Compound & Symmetry & Method & Result \\
\hline
AmPdBa$_2$O$_6$ & Fm$\bar{3}$m & DFT-r2SCAN & Pd magnetic moment 0.17 Bohr magnetons; Am magnetic moment 4.43 Bohr magnetons; O magnetic moment -0.04 Bohr magnetons \\
PdNi & R$\bar{3}$m & DFT-r2SCAN & Ni magnetic moment 1.04 Bohr magnetons; Pd magnetic moment 0.22 Bohr magnetons \\
Fr$_3$CeP$_2$O$_8$ & P$\bar{3}$m1 & r²SCAN+U & Ce magnetic moment 0.95 Bohr magnetons \\
Np$_3$CrNa$_3$S$_8$ & R$\bar{3}$m & DFT-r2SCAN & Cr magnetic moment 2.95 Bohr magnetons; Np magnetic moment 3.41 Bohr magnetons \\
Mn$_2$NiSe$_4$ & C2/m & DFT-r2SCAN & Ni magnetic moment -1.17 Bohr magnetons; Mn magnetic moment 3.82 Bohr magnetons \\
NbAmCrSrO$_6$ & F$\bar{4}$3m & r²SCAN+U & Cr magnetic moment -2.31 Bohr magnetons; Am magnetic moment 6.36 Bohr magnetons; Nb magnetic moment 0.07 Bohr magnetons \\
MnMoNb$_2$ & Fm$\bar{3}$m & DFT-r2SCAN & Nb magnetic moment -0.40 Bohr magnetons; Mo magnetic moment 0.18 Bohr magnetons; Mn magnetic moment 1.63 Bohr magnetons \\
NaMgMnCl6 & C2/c & r²SCAN+U & Mn magnetic moment 3.81 Bohr magnetons \\